Simulation summary

Task: estimate the r2SCAN+rVV10 shifted to the HSE06 gap result for TaNbS₄ (Pm).
Answer: theoretical onset above band gap 0.04 eV, onset of direct absorption at 10 per μm 0.67 eV, direct absorption at 589 nm 13 per μm and efficiency of an ideal solar cell 0.5 μm thick by direct absorption 19.2 %

Task: estimate the r2SCAN+rVV10 shifted to the HSE06 gap result for K2NbBr4Cl2 (C2/m).
Answer: theoretical onset above band gap 0.22 eV, onset of direct absorption at 10 per μm 3.02 eV, direct absorption at 589 nm 0.10 per μm and efficiency of an ideal solar cell 0.5 μm thick by direct absorption 7.8 %

Task: estimate the r2SCAN shifted to the HSE06 gap result for Y₃AgSnS₇ (P6₃).
Answer: theoretical onset above band gap 0.25 eV, onset of direct absorption at 10 per μm 3.60 eV, direct absorption at 589 nm 0.00 per μm and efficiency of an ideal solar cell 0.5 μm thick by direct absorption 7.5 %

Task: estimate the r2SCAN+U shifted to the HSE06 gap result for MnSbO₄ (Pbcn).
Answer: theoretical onset above band gap 0.31 eV, onset of direct absorption at 10 per μm 2.68 eV, direct absorption at 589 nm 0.00 per μm and efficiency of an ideal solar cell 0.5 μm thick by direct absorption 11.5 %

Q: What does r2SCAN+rVV10 shifted to the HSE06 gap give for C13H13N3O5 (P-1)?
A: The theoretical onset above band gap is 0.04 eV, the onset of direct absorption at 10 per μm is 2.18 eV, the direct absorption at 589 nm is 1.7 per μm and the efficiency of an ideal solar cell 0.5 μm thick by direct absorption is 20.5 %.

Task: estimate the r2SCAN+rVV10 shifted to the HSE06 gap result for PtS₂ (Pbca).
Answer: theoretical onset above band gap 0.78 eV, onset of direct absorption at 10 per μm 3.01 eV, direct absorption at 589 nm 0.00 per μm and efficiency of an ideal solar cell 0.5 μm thick by direct absorption 7.2 %

Task: estimate the r2SCAN shifted to the HSE06 gap result for Cu3TaTeSe2S (Cm).
Answer: theoretical onset above band gap 0.66 eV, onset of direct absorption at 10 per μm 3.03 eV, direct absorption at 589 nm 0.00 per μm and efficiency of an ideal solar cell 0.5 μm thick by direct absorption 4.7 %